DFT results

compound, symmetry, theory, volume of the conventional unit cell [Å³], number of atoms in the cell, volume per atom [Å³]
zinc-blende AlAs, F-43m, DFT (LDA), 180.0, 8, 22.49